Computed values

We ran r²SCAN+rVV10 on the Cu(111)–K-terminated KMgF3(001) interface (remark: this method failed a lab check: a work of adhesion's change between two substrates) and found that its W_sep is 0.32 J m-2, its work of adhesion (capped at twice the metal surface energy) is 0.32 J m-2 and its Young contact angle θ_Y is 146 deg.
We ran r2SCAN meta-GGA on LaY(AsO4)2 (I-4) and found that its in-plane (ab) hole effective mass is 3.7 mₑ and its effective mass of holes in the c direction is 5.6 mₑ.
When ordered Sb2S1.5Te1.5 (Cm) is calculated with rev-vdW-DF2, the formation energy is -0.2 eV/atom.
When UAu2Sn (I4/mmm) is calculated with r2SCAN meta-GGA, the mean Bader basin volume V_Bader of U is 20.2 Å³, the mean Bader basin volume V_Bader of Au is 23.5 Å³ and the mean Bader basin volume V_Bader of Sn is 21.6 Å³.
We ran HSE06+SOC on holes in BaY2O4 (Cmcm) and found that its maximum PF/τ at 300 K is 21 ×10¹⁰ W/(m K² s), its maximum PF/τ at 600 K is 31 ×10¹⁰ W/(m K² s) and its maximum PF/τ at 900 K is 32 ×10¹⁰ W/(m K² s).
When CaGeSeO6 (P-31c) is calculated with r2SCAN meta-GGA, the elastic constant C11 is 309 GPa, the elastic constant C12 is 123 GPa, the elastic constant C13 is 59.4 GPa, the elastic constant C33 is 152 GPa, the elastic constant C44 is 53.0 GPa and the elastic constant C15 is 21.4 GPa.
We ran r2SCAN meta-GGA on Ca3Rh8B6 (Fmmm) and found that its unscreened free-carrier plasma energy ħω_p is 3.37 eV, its minimum Drude plasma frequency over polarization directions is 3.21 eV, its lowest plasmon frequency is 12.23 eV, its absorptance averaged over the solar spectrum in the opaque limit is 49 %, its T_lum (film thickness 10 nm) is 29 % and its width of the photon-energy range with hyperbolic dispersion is 0.00 eV.
When ordered Si0.5Ge0.125Sn0.375 (Cmm2) (+4.5% biaxial strain in the (001) plane) is calculated with r2SCAN meta-GGA, the lowest q = 0 optical phonon frequency ν_opt (minus sign if imaginary) is 66.40 cm-1.
We ran r2SCAN meta-GGA on SrGa2Si2O8 (P21/c) and found that its energy separation between the two highest valence bands is 0.00 eV.
When α-ZrSi (Pnma) is calculated with r2SCAN meta-GGA, the computed energy band gap is 0.0 eV. As measured, it has a band gap of 0 eV (B27, metallic, no gap).
We ran r2SCAN meta-GGA on Cr2P (P-62m) and found that its maximum ρλ over the transport axes is 37.2 ×10⁻¹⁶ Ω m² and its spin polarization P of the electric current is -39 %.
We ran r2SCAN meta-GGA on ordered Mg0.25Zn0.75S (Pm) and found that its most intense Raman peak is 100 cm-1, its area fraction of the most intense Raman line in per cent is 11, its Raman efficiency of the strongest peak is 7.1 ×10⁻⁹ per cm per sr, its spectrally integrated Raman efficiency (all bands) is 63 ×10⁻⁹ per cm per sr and its mean ε_∞ is 4.94.
When CsCl-type RhZn is calculated with r2SCAN meta-GGA, the intraband plasma frequency Ω_p is 7.3 eV, the Fermi-surface rms of the electron group velocity is 0.78 ×10⁶ m/s, the Fermi-level density of states g(E_F) summed over spin is 0.45 per eV per atom, the Eliashberg coupling constant λ is 0.21, the electron–phonon transport coupling constant λ_tr is 0.22 and the phonon energy at which the cumulative transport electron-phonon coupling reaches half its total is 14 meV.
When AgPdAl2 (Fm-3m) is calculated with GGA-PBEsol, the lowest q = 0 optical phonon frequency ν_opt (minus sign if imaginary) is 104.4 cm-1, the electron-phonon mass enhancement parameter λ is 0.344 and the average distance an electron travels between collisions at 300 K is 16.26 nm.
When Cu3SbSe4 (I-42m) is calculated with RPBE, the formation energy is -0.1 eV/atom. When it is measured, the formation enthalpy is -178.6 kJ/mol (298 K, EMF).
We ran r2SCAN meta-GGA on PZT 50/50 (P4mm) (remark: signs depend on the cell's orientation) and found that its second harmonic generation (SHG) coefficient d31 is -11.3 pm/V and its second harmonic generation (SHG) coefficient d33 is 0.43 pm/V.
We ran PBEsol+SOC on TaNbC2 (P4/mmm) and found that its superconducting pairing gap is 1.5 meV, its relative width of the superconducting gap distribution is 26 %, its London magnetic penetration depth is 34 nm, its superconducting coherence length is 69 nm, its phonon-enhanced Sommerfeld coefficient is 5.6 mJ/(K² mol of formula units) and its Fermi-level density of states g(E_F) summed over spin is 0.33 per eV per atom.
We ran r2SCAN meta-GGA on Zr2TaNbGe2 (Immm) (-3% biaxial strain in the (001) plane) and found that its volume is 18 Å³/atom.
When La2Pd5Zn (I4mm) is calculated with r2SCAN meta-GGA, the reflectivity (450 nm) is 41 %, the reflectivity (550 nm) is 46 %, the reflectivity (633 nm) is 50 % and the reflectivity (650 nm) is 51 %.
When SrCa2Rh3O8 (R3m) is calculated with r2SCAN meta-GGA, the distance between the nearest rhodium and oxygen atoms is 2.02 angstrom, the distance between the nearest calcium and oxygen atoms is 2.20 angstrom and the distance between the nearest strontium and oxygen atoms is 2.28 angstrom.
When Hf3Rh2Ga3 (P-62m) is calculated with r2SCAN meta-GGA, the hafnium electric field gradient (V_zz) is 21.9 ×10²¹ V/m², the η_Q(Hf) is 0.34, the size of the Hf NMR quadrupolar coupling C_Q is 1782 MHz, the max. NQR freq. (Hf) is 377 MHz, the rhodium electric field gradient (V_zz) is 11.6 ×10²¹ V/m² and the η_Q(Rh) is 0.00.
We ran r²SCAN+rVV10 on AuBi2 (P-3m1) and found that its mean Bader basin volume V_Bader of Au is 25.3 Å³ and its mean Bader basin volume V_Bader of Bi is 29.1 Å³.
When Ti5VFe4 (P4/mmm) is calculated with r2SCAN meta-GGA, the volume is 13 Å³/atom.
When Co3Ni7 (C2/m) is calculated with GGA-PBEsol, the average phonon-limited current spin polarization is 93 %, the largest phonon-limited transport spin polarisation along any direction is 95 %, the absolute value of the average spin polarisation of the phonon-limited current is 93 % and the smallest principal value of the phonon-limited resistivity tensor at 300 K is 1.93 uOhm cm.